DFT results

DFT (PBEsol) gives ReW₃ [P4/mmm] a unit cell volume of 61.77 Å³ and a number of formula units Z of 1.

PW91 gives NbAlO₄ [P4̄m2] a conventional cell volume (6 atoms) of 60.32 Å³ and a volume per atom of 10.05 Å³.

PET-OMat-S (machine-learned potential) predicts that CuMn₃ [Pm3̄m] has a conventional cell volume (4 atoms) of 47.95 Å³.

r²SCAN+U predicts that VAl₂O₄ [Cmcm] has a unit cell volume (112 atoms) of 1075 Å³.